Calculated properties

Compound  Space group  System  Functional  Remark  Result  experimental value
Li3Fe2Cl8  C2/m  -  r2SCAN+U  -  E_hull 58 meV/atom; electronic density of states at the Fermi level N(EF) 0.51 per eV per atom; bare Sommerfeld coefficient 15.6 mJ/(mol K²); density ρ 2.47 g/cm³  -
ScNiSn  P-62m  -  PBEsol+DMFT  -  electronic specific heat coefficient 2.946 mJ/(mol K²)  -
LiPtCd2  Fm-3m  -  DFT (r2SCAN)  -  E_hull 0.0 meV/atom; cohesive energy 2.82 eV/atom; electronic density of states at the Fermi level N(EF) 0.31 per eV per atom; bare Sommerfeld coefficient 2.88 mJ/(mol K²); density ρ 10.37 g/cm³; DFT+SOC formation energy -0.455 eV/atom  -
A15 Mo3Pt  Pm-3n  -  DFT (PBEsol)  -  direction-averaged CLTE at room temperature 6.769 ppm/K; Grüneisen parameter at room temperature 2.241; isobaric heat capacity Cp at room temperature 98.44 J/(mol K); entropy at 298.15 K 137.24 J/(mol K)  -
Au5Sn with palladium occupying 2 out of 20 gold sites and aluminum occupying 1 out of 4 tin sites  -  -  DFT (r2SCAN)  it fails the test of stability  (V_compound − V_elements)/V_elements -2.87 %; formation energy relative to the pure elements -0.112 eV/atom; E(compound) − E(competing phases) 0.046 eV/atom  -
PdUSe6  P-1  -  r2SCAN+rVV10  -  E_hull 140 meV/atom; cohesive energy 3.92 eV/atom; electronic density of states at the Fermi level N(EF) 0.31 per eV per atom; bare Sommerfeld coefficient 5.92 mJ/(mol K²); density ρ 6.88 g/cm³; DFT+SOC formation energy -0.597 eV/atom  -
TiSnPtSe6  P312  at p = 6 GPa  PBEsol+DMFT  -  electronic specific heat coefficient 3.726 mJ/(mol K²)  -
Ca2PdCu  Fm-3m  -  DFT (r2SCAN)  -  E_hull 93 meV/atom; cohesive energy 3.38 eV/atom; electronic density of states at the Fermi level N(EF) 0.52 per eV per atom; bare Sommerfeld coefficient 4.84 mJ/(mol K²); density ρ 4.76 g/cm³  -
BaYAgSe3  Cmcm  -  PET-OMAD-S (machine-learned potential)  -  lowest zone-center optical phonon frequency (negative if imaginary) 42.04 cm-1; direction-averaged CLTE at room temperature 15.87 ppm/K; Grüneisen parameter at room temperature 1.418; isobaric heat capacity Cp at room temperature 148.32 J/(mol K); entropy at 298.15 K 256.62 J/(mol K)  -
Pd5SnBi  P4/mmm  -  DFT (r2SCAN)  -  E_hull 67 meV/atom; cohesive energy 4.05 eV/atom; electronic density of states at the Fermi level N(EF) 0.40 per eV per atom; bare Sommerfeld coefficient 6.65 mJ/(mol K²); density ρ 11.34 g/cm³; DFT+SOC formation energy -0.298 eV/atom  -
Ti4O  Pm-3m  -  PBEsol+DMFT  -  electronic specific heat coefficient 11.245 mJ/(mol K²)  -
NaU2Se6  Immm  -  r2SCAN+rVV10  -  E_hull 7 meV/atom; cohesive energy 4.57 eV/atom; electronic density of states at the Fermi level N(EF) 0.12 per eV per atom; bare Sommerfeld coefficient 2.61 mJ/(mol K²); density ρ 7.08 g/cm³; DFT+SOC formation energy -1.308 eV/atom  -
IST (In3SbTe2)  P-3m1  -  r2SCAN+rVV10  -  E_hull 53 meV/atom; cohesive energy 2.93 eV/atom; electronic density of states at the Fermi level N(EF) 0.25 per eV per atom; bare Sommerfeld coefficient 3.54 mJ/(mol K²); density ρ 6.93 g/cm³; DFT+SOC formation energy -0.303 eV/atom  -
La2Zn3GaAl4  P-4m2  -  DFT (r2SCAN)  -  E_hull 12 meV/atom; cohesive energy 3.45 eV/atom; electronic density of states at the Fermi level N(EF) 0.25 per eV per atom; bare Sommerfeld coefficient 5.8 mJ/(mol K²); density ρ 5.42 g/cm³  -
Y2MoO6  C2/c  -  DFT (r2SCAN)  -  Cv(50 K) 24.3 J/(mol K); Cv(100 K) 72.9 J/(mol K); Cv(200 K) 137.7 J/(mol K); Cv(298 K) 171.0 J/(mol K); Cv(600 K) 207.0 J/(mol K); Cv(1000 K) 217.8 J/(mol K)  -
Au3In with 3 of 6 In atoms replaced by Al  -  -  DFT (r2SCAN)  it fails the test of stability  (V_compound − V_elements)/V_elements -2.35 %; formation energy relative to the pure elements -0.177 eV/atom; E(compound) − E(competing phases) 0.025 eV/atom  -
Y3MgCuAu2In2  Amm2  -  DFT (r2SCAN)  -  E_hull 0.0 meV/atom; cohesive energy 4.01 eV/atom; electronic density of states at the Fermi level N(EF) 0.54 per eV per atom; bare Sommerfeld coefficient 11.34 mJ/(mol K²); density ρ 8.17 g/cm³; DFT+SOC formation energy -0.742 eV/atom  -
Sc2HfNbO  P4/mmm  -  PBEsol+DMFT  -  electronic specific heat coefficient 8.880 mJ/(mol K²)  -
ZrWTiN2  Cc  -  PBEsol+DMFT  -  electronic specific heat coefficient 2.725 mJ/(mol K²)  -
Zr2TiSe3Te3  P3m1  at p = 4.5 GPa  PBEsol+DMFT  -  electronic specific heat coefficient 6.345 mJ/(mol K²)  -
GaGeS  R-3m  -  r2SCAN+rVV10  -  Cv(50 K) 18.3 J/(mol K); Cv(100 K) 39.3 J/(mol K); Cv(200 K) 61.2 J/(mol K); Cv(298 K) 68.1 J/(mol K); Cv(600 K) 72.9 J/(mol K); Cv(1000 K) 74.1 J/(mol K)  -
BaPd5Sb4  I-4  element: Ba  r2SCAN, harmonic, at constant volume  -  isochoric heat capacity at 298 K from r2SCAN harmonic lattice dynamics 241 J/(mol K)  -
Y5CoAg4  P4/mmm  -  DFT (r2SCAN)  -  E_hull 5 meV/atom; cohesive energy 3.96 eV/atom; electronic density of states at the Fermi level N(EF) 0.64 per eV per atom; bare Sommerfeld coefficient 15.2 mJ/(mol K²); density ρ 6.75 g/cm³  -
a-Ta-Sc-O (cation ratio Ta:Sc = 65:35)  -  -  r2SCAN+rVV10  a learned potential made the glass  S_vib at room temperature 2.35 k_B per atom; zero point energy EZP 71.2 meV/atom  -
Ca2YSe3  P-3m1  -  r2SCAN+rVV10  -  E_hull 10 meV/atom; cohesive energy 5.04 eV/atom; electronic density of states at the Fermi level N(EF) 0.23 per eV per atom; bare Sommerfeld coefficient 3.24 mJ/(mol K²); density ρ 4.53 g/cm³  -
Y3ScC2  C2/m  -  r2SCAN+rVV10  -  E_hull 23 meV/atom; cohesive energy 5.89 eV/atom; electronic density of states at the Fermi level N(EF) 0.41 per eV per atom; bare Sommerfeld coefficient 5.76 mJ/(mol K²); density ρ 4.29 g/cm³  -
SrWN3  P1  -  DFT (r2SCAN)  -  Cv(50 K) 19.5 J/(mol K); Cv(100 K) 44.5 J/(mol K); Cv(200 K) 75.5 J/(mol K); Cv(298 K) 92.5 J/(mol K); Cv(600 K) 113.5 J/(mol K); Cv(1000 K) 120.0 J/(mol K)  -
Sr4BiSbN  Cmcm  -  r2SCAN+rVV10  -  E_hull 61 meV/atom; cohesive energy 3.64 eV/atom; electronic density of states at the Fermi level N(EF) 0.52 per eV per atom; bare Sommerfeld coefficient 8.61 mJ/(mol K²); density ρ 5.25 g/cm³; DFT+SOC formation energy -1.086 eV/atom  -
HfRuGe2  Pbam  -  DFT (r2SCAN)  -  E_hull 35 meV/atom; cohesive energy 5.68 eV/atom; electronic density of states at the Fermi level N(EF) 0.36 per eV per atom; bare Sommerfeld coefficient 3.44 mJ/(mol K²); density ρ 10.95 g/cm³; DFT+SOC formation energy -0.575 eV/atom  -
GeTeSe  C2/m  -  r2SCAN+rVV10  -  E_hull 59 meV/atom; cohesive energy 3.20 eV/atom; electronic density of states at the Fermi level N(EF) 0.46 per eV per atom; bare Sommerfeld coefficient 3.24 mJ/(mol K²); density ρ 5.33 g/cm³; DFT+SOC formation energy -0.114 eV/atom  GeTeSe (β): density 5.2 g/cm³ (after shock compression)
CsNa3P4O12·4H2O  Imm2  -  DFT (r2SCAN)  -  entropy of lattice vibrations at 50 K 61 J/(mol K); entropy of lattice vibrations at 100 K 176 J/(mol K); entropy of lattice vibrations at 200 K 387 J/(mol K); entropy of lattice vibrations at 298 K 560 J/(mol K); entropy of lattice vibrations at 600 K 950 J/(mol K); entropy of lattice vibrations at 1000 K 1290 J/(mol K)  -
WCo7  I4/mmm  -  PBEsol+DMFT  -  electronic specific heat coefficient 79.160 mJ/(mol K²)  -